Computed values

Q: What does r²SCAN+rVV10 give for Sr₃AlAs₃ [Cmce, orthorhombic]?
A: The unit cell volume (Z = 8) is 1592 Å³.

Q: What does r²SCAN+D3(BJ) give for Hf₂TiSnS₈ [C2/m, monoclinic]?
A: The unit cell volume is 525.3 Å³ and the number of formula units Z is 2.

Q: What does r²SCAN+rVV10 give for MgCr₂ZrTe₅ [P2₁/m, monoclinic]?
A: The unit cell volume (72 atoms) is 1843 Å³.

Q: What does r2SCAN give for BaSr₂Cd₃O₆ [C2, monoclinic]?
A: The unit cell volume (Z = 2) is 437.9 Å³ and the volume per atom is 18.25 Å³.

Task: estimate the r2SCAN result for Lu₅Ni₂Sn [I4/mcm, tetragonal].
Answer: unit cell volume (32 atoms) 722.9 Å³ and volume per atom 22.59 Å³

Q: What does r2SCAN give for LiPd2Ni9 [P-3m1]?
A: The unit cell volume (Z = 1) is 137.2 Å³.

Task: estimate the r2SCAN result for Ba₄NiFeMo₂O₁₂ [P4/mmm, tetragonal].
Answer: unit cell volume (20 atoms) 261.8 Å³

Q: What does r2SCAN give for CdHg₃S₄ [Amm2, orthorhombic]?
A: The unit cell volume is 436.6 Å³, the number of formula units Z is 2 and the volume per atom is 27.29 Å³.

Task: estimate the EAM (force field) result for Ti₃TaCo₄Al₄ [Pmm2, orthorhombic] (remark: doubtful: it relaxed to a cell whose proportions differ from the given one's by over 8%).
Answer: unit cell volume 179.4 Å³ and number of formula units Z 1

Task: estimate the PBE result for U2CoNiSn2 [P-4m2].
Answer: unit cell volume (6 atoms) 128.9 Å³ and volume per atom 21.48 Å³

Task: estimate the r2SCAN result for Cd2Mg6S5Te3 [P3m1].
Answer: unit cell volume 432.3 Å³, number of atoms in the cell 16 and volume per atom 27.02 Å³

Q: What does r2SCAN give for Gd₃Ni₆Al₂ [Im-3m, cubic]?
A: The unit cell volume is 708.4 Å³ and the number of formula units Z is 4.